DFT results

r²SCAN+rVV10 gives the Mössbauer hyperfine parameters of 121Sb in monoclinic Ba4SbAsI2 in No. 10 an antimony isomer shift referenced to InSb of 1.17 mm/s, a Sb quadrupole interaction eQV_zz of -2.08 mm/s, a zz component of the Sb electric-field-gradient tensor in its principal axis system of 4.75 ×10²¹ V/m² and a Sb-site field-gradient asymmetry parameter of 0.34.
r²SCAN+rVV10 predicts that the 121Sb Mössbauer spectrum of Cs2MgInSb2 in Ibam has an antimony isomer shift referenced to InSb of 0.41 mm/s, a Sb quadrupole interaction eQV_zz of -7.04 mm/s, a zz component of the Sb electric-field-gradient tensor in its principal axis system of 16.0 ×10²¹ V/m² and a Sb-site field-gradient asymmetry parameter of 0.88.
r²SCAN+rVV10 gives the Mössbauer hyperfine parameters of 121Sb in orthorhombic K2Li4BiSb in No. 25 an antimony isomer shift referenced to InSb of 1.65 mm/s, a Sb quadrupole interaction eQV_zz of -3.00 mm/s, a zz component of the Sb electric-field-gradient tensor in its principal axis system of 6.84 ×10²¹ V/m² and a Sb-site field-gradient asymmetry parameter of 0.32.
r2SCAN gives the Mössbauer hyperfine parameters of 121Sb in rhombohedral CrSbSe2 in No. 166 an antimony isomer shift referenced to InSb of -5.38 mm/s, a Sb quadrupole interaction eQV_zz of -10.08 mm/s, a zz component of the Sb electric-field-gradient tensor in its principal axis system of 23.0 ×10²¹ V/m² and a Sb-site field-gradient asymmetry parameter of 0.00.
r²SCAN+rVV10 gives the 121Sb Mössbauer spectrum of Y6MnSb2 in P-62m an antimony isomer shift referenced to InSb of 1.78 mm/s and a Sb-site field-gradient asymmetry parameter of 0.00.
r2SCAN gives the Mössbauer hyperfine parameters of 121Sb in triclinic CsSbO(OH)4 in No. 2 an antimony isomer shift referenced to InSb of 8.15 mm/s, a Sb quadrupole interaction eQV_zz of -2.27 mm/s, a zz component of the Sb electric-field-gradient tensor in its principal axis system of 5.17 ×10²¹ V/m² and a Sb-site field-gradient asymmetry parameter of 0.87.
r²SCAN+rVV10 predicts that the 121Sb Mössbauer spectrum of Ba3Sb2 in R-3c has an antimony isomer shift referenced to InSb of 1.01 mm/s, a Sb quadrupole interaction eQV_zz of -0.84 mm/s, a zz component of the Sb electric-field-gradient tensor in its principal axis system of 1.93 ×10²¹ V/m² and a Sb-site field-gradient asymmetry parameter of 0.00.
r2SCAN predicts that the 121Sb Mössbauer spectrum of LiSbTeO6 in P-31c has an antimony isomer shift referenced to InSb of 7.88 mm/s, a Sb quadrupole interaction eQV_zz of -2.98 mm/s, a zz component of the Sb electric-field-gradient tensor in its principal axis system of 6.80 ×10²¹ V/m² and a Sb-site field-gradient asymmetry parameter of 0.00.
r2SCAN predicts that the Mössbauer hyperfine parameters of 121Sb in hexagonal Ba5Al5Sb in No. 187 has an antimony isomer shift referenced to InSb of 0.83 mm/s, a Sb quadrupole interaction eQV_zz of 0.64 mm/s, a zz component of the Sb electric-field-gradient tensor in its principal axis system of -1.47 ×10²¹ V/m² and a Sb-site field-gradient asymmetry parameter of 0.00.
r2SCAN gives the Mössbauer hyperfine parameters of 121Sb in rhombohedral Mg2Pd4BiSb in No. 166 an antimony isomer shift referenced to InSb of 1.19 mm/s, a Sb quadrupole interaction eQV_zz of 0.84 mm/s, a zz component of the Sb electric-field-gradient tensor in its principal axis system of -1.91 ×10²¹ V/m² and a Sb-site field-gradient asymmetry parameter of 0.00.
r²SCAN+rVV10 predicts that the 121Sb Mössbauer spectrum of ZnSb2F8 in C2/m has an antimony isomer shift referenced to InSb of -7.62 mm/s, a Sb quadrupole interaction eQV_zz of 13.08 mm/s, a zz component of the Sb electric-field-gradient tensor in its principal axis system of -29.8 ×10²¹ V/m² and a Sb-site field-gradient asymmetry parameter of 0.16.
r2SCAN gives the Mössbauer hyperfine parameters of 121Sb in orthorhombic Ca2Au3Sb in No. 25 an antimony isomer shift referenced to InSb of 0.08 mm/s, a Sb quadrupole interaction eQV_zz of 6.12 mm/s, a zz component of the Sb electric-field-gradient tensor in its principal axis system of -13.9 ×10²¹ V/m² and a Sb-site field-gradient asymmetry parameter of 0.93.